Computed values

According to r²SCAN+rVV10, cubic ThN(100) on cubic ScAs(100) has an interface separation energy of 1.46 J m⁻², a shortest interfacial contact distance of 2.62 Å and a contact potential difference of -1.83 eV.

At the r²SCAN level, SrBi2O6 in P63/mcm shows a static k value of 10.5.

At the r²SCAN+rVV10 with HSE06 band edges level, fluorite CaF2(110)/monoclinic Al2O3(100) shows a valence band offset ΔEv (positive if lower in Al2O3) of -2.63 eV and a conduction band offset ΔEc (positive if lower in Al2O3) of 0.223 eV.

According to HISS, monoclinic V4Ba2Te3O18 in C2/c, No. 15 (r2SCAN-optimized structure) has a calculated band gap of 4.74 eV.

According to r²SCAN+SOC, FrOsF6 in R-3 has a magnetic moment of 0.37 Bohr magnetons per atom.

At the r²SCAN level, ZnPdTeO6 in P-31c shows an optical permittivity ε_opt of 5.87, an ionic permittivity of 7.39, a refractive index (RI) of 2.42, a refractive index anisotropy (Δn) of 0.486, a below-bandgap Fresnel reflectance of 0.173 and an electronic contribution to the polarizability of 14.8 Å³ per formula unit.

At the r²SCAN level, tetragonal AlGa2AgY in I-4m2, No. 119 shows an elastic modulus C33 of 185.8 GPa, an elastic modulus C44 of 62.58 GPa, a Poisson's ratio νH in the Hill approximation of 0.242, a polycrystalline longitudinal elastic wave velocity vl of 5.103 km/s, a polycrystalline transverse sound velocity of 2.975 km/s and a Debye temperature from elastic constants of 368.6 K.

At the r²SCAN, harmonic level, wurtzite BeO in P63mc, No. 186 shows a highest phonon frequency as q → 0 including the nonanalytic term of 1112 cm^-1. In experiments on it, the zone-centre LO phonon is 1085 cm⁻¹ (wurtzite, single crystal, A1).

According to GGA-PBEsol, Te substituting for As (site 5 of 7) in InGa6As7 in Cm (1 in 21) (remark: doubtful) has a ΔE_sub of 0.54 eV.

At the HSE06+D3 level, antifluorite Rb2S shows a calculated min. direct gap of 3.56 eV.

According to r²SCAN, orthorhombic PtBaGe2 in Cmcm, No. 63 has a ρλ along the worst axis of 49.8 ×10⁻¹⁶ Ω m².

At the r²SCAN level, orthorhombic IrSi (remark: has imaginary modes) shows a most negative vibrational frequency of the lattice of -30 cm^-1 and a phonon cutoff frequency of 455 cm^-1.

According to r²SCAN, a film with its surfaces parallel to the (001) planes of NbGe (slab thickness of about 10 Å) has a mean density of states in a window of roughly ±0.2 eV centred on EF of 0.432 states/eV per atom.

According to r²SCAN+rVV10 shifted to the HSE06 gap, monoclinic Au2BaGeSe2S2 in C2, No. 5 has a calculated absorption threshold measured from the band-gap energy of 1.02 eV, an E_onset (direct absorption, α = 10/μm) of 2.89 eV, an α_direct at λ = 589 nm of 0.46 per μm and an ideal solar cell efficiency η (thickness L = 0.5 μm, direct absorption) of 13.5 %.

At the r²SCAN level, rutile GeO2 (temp. 600 K) shows a κ_lat of 20 W m-1 K-1, an isotopically pure κph of 21 W m-1 K-1, a lattice thermal conductivity at a grain size of 100 nm of 14 W m-1 K-1, a phononic thermal diffusivity of 5.1 mm²/s, a heat capacity at constant volume (Cv) of 3.97 MJ/(m³ K) and a heat-capacity-weighted anharmonic linewidth (% of frequency) of 2.1.

According to r²SCAN, hexagonal Cu3Ta4 in P6/mmm, No. 191 has a Ta–Ta nearest-neighbor distance of 2.45 Å and a Cu–Cu nearest-neighbor distance of 2.46 Å.

At the r²SCAN+rVV10 level, orthorhombic C6H8MnN2O4S in Cmcm, No. 63 shows a N 2p PDOS per atom integrated over occupied states of 4.1, a VBM-referenced center of mass of the occupied N 2p partial DOS of -6.77 eV, a H 1s PDOS per atom integrated over occupied states of 0.6, a VBM-referenced center of mass of the occupied H 1s partial DOS of -7.32 eV, a Mn 3d PDOS per atom integrated over occupied states of 5.2 and a VBM-referenced center of mass of the occupied Mn 3d partial DOS of -2.00 eV.

At the r²SCAN level, rhombohedral Zr3O in R32, No. 155 (temp. 600 K) shows a median mean free path of heat-carrying phonons of 21 nm, a κ-weighted median phonon speed of 2.8 km/s and a thermal-conductivity-weighted median phonon lifetime of 8.3 ps.

At the r²SCAN+rVV10 level, the Mössbauer signal from 121Sb nuclei in tetragonal Ni5SbTe2 in I4/mmm, No. 139 shows a Sb Mössbauer isomer shift with respect to InSb of 3.43 mm/s, a Sb quadrupole interaction eQV_zz of 1.28 mm/s, a principal EFG component Vzz at the Sb site of -2.92 ×10²¹ V/m² and a quadrupole asymmetry parameter for antimony of 0.00.

According to r²SCAN, nine-layer rhombohedral RuBaO3 (+1.5% axial strain in the [1-100] direction) has a cell length a of 5.811 Å, a cell parameter along the c axis of 21.52 Å, a D_calc of 6.872 g/cm^3, an average nearest-neighbour interatomic distance of 2.167 Å, a distance from oxygen to the closest atom in its first coordination shell of 1.972 Å and a d_max from O to its first coordination shell of 2.011 Å. In the lab, unstrained RuBaO3 (9R, R-3m) shows a = 5.747, c = 21.602 Å.

According to RS-DDH, triclinic NO2 in P-1, No. 2 (at 3 GPa) has a calculated band gap of 5.88 eV.

According to r²SCAN, trigonal IrRhLaO6 in P-31c, No. 163 has an electron effective mass m* of 8.20 m_0.

According to r²SCAN, cubic CdRb6F8 in Fm-3m, No. 225 has a V/N of 22.8 Å³ per atom.

According to r²SCAN+U, cubic Fe4MgCu3O12 in Im-3, No. 204 has a principal EFG component Vzz at the Cu site of -12.5 ×10²¹ V/m², a quadrupole asymmetry parameter for copper of 0.25, a magnitude of CQ(Cu) of 66.4 MHz, a highest nuclear quadrupole resonance frequency of copper of 33.5 MHz, a principal EFG component Vzz at the Mg site of -0.26 ×10²¹ V/m² and a quadrupole asymmetry parameter for magnesium of 0.00.

According to r²SCAN+rVV10 with HSE06 band edges, the tetragonal Ti5Se4(100)/trirutile MgSb2O6(101) interface (remark: this method failed a lab check: a barrier's change between two metals on one substrate) has an electron Schottky barrier of 0.762 eV and a hole Schottky barrier of 2.51 eV.

At the r²SCAN+rVV10 level, triclinic C14H12AgN3O5 in P-1, No. 2 shows an average QTAIM atomic volume of Ag of 22.9 Å³, an average QTAIM atomic volume of C of 9.0 Å³, an average QTAIM atomic volume of O of 15.4 Å³, an average QTAIM atomic volume of N of 10.0 Å³ and an average QTAIM atomic volume of H of 6.1 Å³.

According to PBEsol+DMFT at 600 K with a fixed double counting, paramagnetic, tetragonal In2Pd4Co2Hf2Sc3Sb3 in I-4m2, No. 119 (double counting: fixed, bands: pbesol, kelvin: 600) has a DMFT bandgap Eg in the PM phase of 0.0 eV, an effective mass enhancement from dynamical mean-field theory of 1.87, a DMFT Sommerfeld coefficient Cel/T per formula unit of 54.7 mJ/(mol K²), a largest long-time local moment (z component, paramagnetic DMFT) of 0.80 μ_B and a largest instantaneous local magnetic moment along one axis from DMFT of 1.55 μ_B.

At the HSE06 + spin-orbit coupling level, electrons as charge carriers in tetragonal CdCuAgSiSe4 in I-4, No. 82 shows a thermopower at 600 K for a doping level of 1e+18 cm⁻³ of -334 μV K⁻¹, a thermopower at 600 K for a doping level of 1e+19 cm⁻³ of -154 μV K⁻¹ and a thermopower at 600 K for a doping level of 1e+20 cm⁻³ of -49 μV K⁻¹.

At the GGA-PBEsol level, Cd2Si2PAs3 in C2 (remark: doubtful) shows a ⟨ε∞⟩ of 12.96 and a directionally averaged long-wavelength refractive index of 3.601.

At the GGA-PBEsol level, a (110) slab of tetragonal Ga4NiTi5 in P4/mmm, No. 123 (3.9 Å thick layer) shows a magnetic moment of 0.40 Bohr magnetons per atom.

According to r²SCAN+U, tavorite Li2FeVP2O8F2 has a principal EFG component Vzz at the F site of 7.70 ×10²¹ V/m² and a quadrupole asymmetry parameter for fluorine of 0.77.

At the r²SCAN with HSE06 band edges level, the point defect Er_Sr in trigonal ZnMgSrF6 in P-31c, No. 163 shows a zero-phonon line energy E_ZPL for capture of a hole by the defect with charge 0 of 6.32 eV, a lattice relaxation energy for hole capture by the 0 charge state of 2.68 eV, a ⟨ħω⟩ (h⁺ capture, initial q = 0) of 38 meV, a lower bound on the HR factor for hole capture at charge 0 of 70.3, a ΔEb (classical, nonradiative hole capture, q = 0) of 1.23 eV and a PL band maximum ħω_max for radiative capture of a VBM hole in charge state 0 of 3.64 eV.